| crystal | space group | system | experiment | functional | remark | result |
|---|---|---|---|---|---|---|
| a-Te₀.₃₂Ge₀.₃₁Se₀.₃Sb₀.₀₇ | - | - | - | r²SCAN+rVV10 | a learned potential made the glass; its conductivities tend to be high | minimum thermal conductivity at 300 K (Cahill-Pohl model) 0.27 W m⁻¹ K⁻¹; high-temperature amorphous limit of thermal conductivity (Cahill–Pohl) 0.27 W m⁻¹ K⁻¹; longitudinal wave velocity 2.34 km s⁻¹; transverse sound speed c_T 1.27 km s⁻¹ |
| a-Zn₀.₄₆Al₀.₃₆In₀.₁₈O₁.₂₇ | - | - | - | r²SCAN with HSE06's shift | a learned potential made the glass | refractive index n at λ = 633 nm 1.896 |
| rhombohedral NaErO₂ | R3̄m | for T = 300 K | - | r²SCAN | - | median phonon MFP for thermal transport 33 nm; thermal-conductivity-weighted median phonon group velocity 3.1 km s⁻¹; κ-weighted median phonon relaxation time 9.4 ps |
| orthorhombic CaZn₁₀Al₂ | Fmmm | - | - | r²SCAN | - | electric field gradient (EFG) V_zz at calcium nuclei 0.58 ×10²¹ V/m²; quadrupole asymmetry parameter for calcium 0.20; absolute value of the nuclear quadrupole coupling constant of calcium 0.576 MHz; highest-frequency Ca NQR line 0.123 MHz; electric field gradient (EFG) V_zz at aluminum nuclei 0.47 ×10²¹ V/m²; quadrupole asymmetry parameter for aluminum 0.73 |
| monoclinic Cs₃La₂AcSe₆ | C2/m | - | - | r²SCAN+rVV10 | - | average Cs Bader charge 0.78 e; average La Bader charge 1.87 e; average Ac Bader charge 2.00 e; average Se Bader charge -1.34 e |
| monoclinic BYF | C2/m | - | density = 4.97 g/cm³ (monoclinic, single crystal) | r²SCAN | - | ΔE_hull 0.0 meV per atom; cohesive energy of the solid 6.01 eV per atom; mass density 5.04 g/cm3 |
| triclinic C₁₀H₁₄B₂Cl₄MnN₂O₄ | P1̄ | - | - | r²SCAN+rVV10 | - | vibrational contribution to the free energy at 50 K 192 meV per atom; vibrational contribution to the free energy at 100 K 190 meV per atom; vibrational contribution to the free energy at 200 K 183 meV per atom; vibrational contribution to the free energy at 298 K 172 meV per atom; vibrational contribution to the free energy at 600 K 115 meV per atom; vibrational contribution to the free energy at 1000 K 2 meV per atom |
| hexagonal Sc₂CuAs₂ | P6₃/mmc | - | - | r²SCAN | - | average volume per atom 18 Å³/atom |
| tetragonal Ni₄CuZn₅ | P4/mmm | - | - | r²SCAN | - | color coordinate L* 81; CIELAB a* (+ red, − green) -1; CIE 1976 b* coordinate 16; C*_ab 16 |
| Ca2ZrSnO6 | R3 | - | - | r²SCAN | - | electric field gradient (EFG) V_zz at zirconium nuclei 2.07 ×10²¹ V/m²; quadrupole asymmetry parameter for zirconium 0.00; absolute value of the nuclear quadrupole coupling constant of zirconium 8.83 MHz; highest-frequency Zr NQR line 2.65 MHz; electric field gradient (EFG) V_zz at tin nuclei 1.65 ×10²¹ V/m²; quadrupole asymmetry parameter for tin 0.00 |
| monoclinic Sr₂ScNbO₆ | C2/m | - | - | r²SCAN | - | nearest-neighbour Nb–O distance 1.99 Å; nearest-neighbour Sc–O distance 2.09 Å; nearest-neighbour Sr–O distance 2.52 Å |
| AcCoC2 | Amm2 | - | - | r²SCAN | - | N(E_F) including spin-orbit coupling 0.30 per eV per atom |
| triclinic Cr₆CN₃ | P1 | - | - | r²SCAN | metallic, and in good metals electrons carry most of the heat | K/G 1.30; compressional wave velocity 7.22 km s⁻¹; transverse sound velocity 4.45 km s⁻¹; average elastic wave velocity v_m 4.91 km s⁻¹; Θ_D 684 K; minimum lattice thermal conductivity κ_min 2.0 W m⁻¹ K⁻¹ |
| trigonal KTlWF₆ | P3̄1c | - | - | r²SCAN+U | - | depth of the other spin channel's band edge below the valence band maximum 2.40 eV; energy separation between the spin-up and spin-down conduction band minima 0.58 eV |
| Li3Ge2Cl7 | Cmc21 | - | - | HSE | - | theoretical minimum vertical gap between the valence and conduction bands 4.47 eV; theoretical energy gap including spin-orbit interaction 4.33 eV |
| HgPb2Cl4 | C2/m | - | - | vdW-DF3-opt2 | - | hole effective mass m_h* harmonically averaged over directions 0.500 m_0 |
| a-Si₀.₇₄Ti₀.₂₁Ge₀.₀₅O₂ | - | - | - | r²SCAN+rVV10 | a learned potential made the glass | ρ 2.518 g/cm3; Young's modulus of elasticity 64.021 GPa; average cation coordination number 4.135; bond length averaged over all bonds 1.675 Å; energy of formation from the elements -2.953 eV per atom |
| cubic boron arsenide | - | Hᵢ–C_As pair | - | HSE | - | acceptor ionization energy (0/-) 1.19 eV; trap depth E_c − E_t (0/-) 0.64 eV |
| LaFeIrO6 | P312 | - | - | r²SCAN | - | ⟨μ_spin(Fe)⟩ including induced moments 4.6 Bohr magnetons; ⟨μ_spin(Ir)⟩ including induced moments 2.55 Bohr magnetons |
| cubic Mn₃ZnC | Pm3̄m | - | - | r²SCAN | the magnetic order is undecided | absolute DOS spin polarization at E_F 13 %; FM stabilisation energy against the most favourable competing order 2 meV per magnetic atom |
| Mg2Fe3O8 | C2/m | - | - | r²SCAN+U | - | nearest-neighbour Fe–O distance 1.84 Å; nearest-neighbour Mg–O distance 2.06 Å |
| Cmcm Hf3AlN(021) on C2/m Lu2Si2O7(110) | - | - | - | r²SCAN+rVV10 with HSE06 band edges | this method failed a lab check: a barrier's change between two metals on one substrate | electron injection barrier 1.69 eV; hole injection barrier 5.04 eV |
| Cs2AgPuBr6 | C2/m | - | - | r²SCAN+U | - | saturation magnetization 0.16 T |
| monoclinic RbCuICl₆ | C2 | - | - | r²SCAN+rVV10 | - | Cu spin moment magnitude (with SOC) 0.55 Bohr magnetons |
| rhombohedral K₂Zr₃OF₁₂ | R3̄m | - | - | r²SCAN | - | elastic tensor component C11 171 GPa; elastic tensor component C12 64.0 GPa; elastic tensor component C13 24.7 GPa; elastic tensor component C33 71.1 GPa; elastic tensor component C44 25.5 GPa; elastic tensor component C14 -2.5 GPa |
| trigonal SrCmIO₆ | P3̄1c | - | - | r²SCAN | - | average Sr Bader charge 1.70 e; ⟨q_Bader⟩(Cm) 2.17 e; average I Bader charge 3.64 e; average O Bader charge -1.25 e |
| cubic Ba₃SnTe₄ | Pm3̄m | - | - | HSE | - | theoretical band gap 1.3 eV |
| tetragonal Pt₅PbSi | P4/mmm | - | - | r²SCAN | - | ρ(300 K) 23 uOhm cm |
| Y2AsP | P4/mmm | - | - | r²SCAN | - | unscreened plasma energy of the conduction electrons 1.57 eV; lowest principal unscreened plasma frequency 1.52 eV; lowest-energy plasmon 10.92 eV; percentage of solar radiation absorbed by an opaque slab 63 %; daylight transmittance of a 10 nm film 41 %; width of the hyperbolic region 0.00 eV |
| MgGeP2 | I-42d | P on Ge's site | - | HSE | - | trap level E_t − E_v (+/0) 1.86 eV; donor ionization energy (+/0) 0.25 eV; acceptor ionization energy (0/-) 1.92 eV; trap depth E_c − E_t (0/-) 0.19 eV |
| monoclinic KBiP₂S₆ | P2₁ | - | - | the RPA on a reaction (on r²SCAN's orbitals, with some energies from r²SCAN+rVV10) | with the correction of another form of a product | energy required to release solid sulfur (RPA) 0.56 eV per S atom |
| trigonal CaAg₂Se₂ | P3̄m1 | atoms: as cut | - | G0W0@r²SCAN | - | theoretical E_g (G0W0) 1.67 eV |